At the r²SCAN level, MgZnS2 (Cm) shows an E_above_hull of 28 meV per atom, an E_coh of 3.57 eV atom⁻¹ and a crystal density of 3.02 g cm⁻³.
According to r2SCAN linear response, Monte Carlo, perovskite NaNiF3 (transition: Néel) has an antiferromagnetic ordering temperature T_N from linear-response exchange parameters of 186 K. Experimentally, it has a Néel temperature of 149 K (orthorhombic distorted perovskite).
At the r2SCAN+rVV10 level, InS (P6_3/mmc) (300 K) shows a cubic anharmonic force as a percentage of the harmonic force at classical thermal displacements of 19, a percentage contribution of four-phonon processes to the scattering of heat-carrying phonons of 15 and a wave-like tunneling share of κ_L in percent of 0.00.
At the r²SCAN level, Ca2ZrSnO6 (R3) shows an ω_max of 760 cm⁻¹, a frequency of the highest longitudinal optical (LO) mode at the Γ point of 760 cm⁻¹, a first moment of the normalized phonon density of states of 334 cm⁻¹, a Debye temperature θ_D from the average phonon frequency of 640 K, a largest phonon DOS gap of 104 cm⁻¹ and a ZPE of 62.1 meV per atom.
At the r2SCAN+rVV10 level, C8H6Cu2I2N2 (P2_1/c) shows a first-neighbor distance r(C–H) of 1.08 Å, a first-neighbor distance r(C–N) of 1.32 Å, a first-neighbor distance r(Cu–N) of 1.98 Å and a first-neighbor distance r(Cu–I) of 2.59 Å.
According to PBE0, nitrogen substituting for oxygen in C-type Y2O3 has a metastable (4+/3+) transition level above the valence band of 1.73 eV, a metastable (3+/2+) triple donor level above the valence band of 1.58 eV, a metastable (2+/+) double donor level above the valence band of 2.45 eV and a metastable (+/0) donor level above the valence band of 1.86 eV.
According to r²SCAN, K3NaCu2H6 (P-3m1) has an E_above_hull of 52 meV per atom, an E_coh of 2.30 eV atom⁻¹ and a crystal density of 2.17 g cm⁻³.
At the r²SCAN level, a dilute N solute on Se's site in orthorhombic CoSe2 (Pnnm) shows a dissolution enthalpy under solute-saturated conditions of 2.66 eV, a volume change ΔV of -14.7 Å³ per solute atom and a solute magnetic moment of -0.3 Bohr magnetons.